DFT results

With r2SCAN+rVV10, we obtain for InBi2 (I4/mmm) a colour CIELAB (L*) of 87, a colour CIELAB (a*) of 0.00, a colour CIELAB (b*) of -4 and a colour CIELAB (C*) of 4.
With DFT (r2SCAN), we obtain for AgSi2Y (No. 63) a colour CIELAB (L*) of 77, a colour CIELAB (a*) of 1, a colour CIELAB (b*) of 2 and a colour CIELAB (C*) of 2.
Calculations on BaZn3 (No. 194) with DFT (r2SCAN) yield a colour CIELAB (L*) of 80, a colour CIELAB (a*) of -4, a colour CIELAB (b*) of -4 and a colour CIELAB (C*) of 6.
With DFT (r2SCAN), we obtain for Rh2RuZn (No. 123) a colour CIELAB (L*) of 87, a colour CIELAB (a*) of 0.00, a colour CIELAB (b*) of -1 and a colour CIELAB (C*) of 1.
Calculations on Al2Ga2Zn (No. 72) with DFT (r2SCAN) yield a colour CIELAB (L*) of 92, a colour CIELAB (a*) of 0.00, a colour CIELAB (b*) of -1 and a colour CIELAB (C*) of 1.
Calculations on Cu2Fe (No. 139) with DFT (r2SCAN) yield a colour CIELAB (L*) of 77, a colour CIELAB (a*) of 0.00, a colour CIELAB (b*) of 5 and a colour CIELAB (C*) of 5.
With DFT (r2SCAN), we obtain for Ta3NbCo2 (Fmm2) a colour CIELAB (L*) of 81, a colour CIELAB (a*) of 1, a colour CIELAB (b*) of 2 and a colour CIELAB (C*) of 3.
With DFT (r2SCAN), we obtain for Au2Yb (No. 139) a colour CIELAB (L*) of 79, a colour CIELAB (a*) of -7, a colour CIELAB (b*) of 4 and a colour CIELAB (C*) of 8.
With DFT (r2SCAN), we obtain for Al3ScY2 (No. 123) a colour CIELAB (L*) of 82, a colour CIELAB (a*) of -2, a colour CIELAB (b*) of 3 and a colour CIELAB (C*) of 4.
Calculations on Ni4P2Tm (No. 136) with DFT (r2SCAN) yield a colour CIELAB (L*) of 75, a colour CIELAB (a*) of 2, a colour CIELAB (b*) of 8 and a colour CIELAB (C*) of 8.
With DFT (r2SCAN), we obtain for Ir5Ga2Si (Pbam) a colour CIELAB (L*) of 80, a colour CIELAB (a*) of 0.00, a colour CIELAB (b*) of -1 and a colour CIELAB (C*) of 1.
Calculations on Ca3MgPd3 (No. 63) with DFT (r2SCAN) yield a colour CIELAB (L*) of 78, a colour CIELAB (a*) of 4, a colour CIELAB (b*) of 12 and a colour CIELAB (C*) of 12.
With DFT (r2SCAN), we obtain for Al3Rh2Y (No. 191) a colour CIELAB (L*) of 71, a colour CIELAB (a*) of 1, a colour CIELAB (b*) of 5 and a colour CIELAB (C*) of 5.
Calculations on Al7Au3Tm (No. 167) with DFT (r2SCAN) yield a colour CIELAB (L*) of 81, a colour CIELAB (a*) of 0.00, a colour CIELAB (b*) of 0.00 and a colour CIELAB (C*) of 0.00.
With DFT (r2SCAN), we obtain for Ca5YAu6 (Immm) a colour CIELAB (L*) of 72, a colour CIELAB (a*) of 23, a colour CIELAB (b*) of 4 and a colour CIELAB (C*) of 23.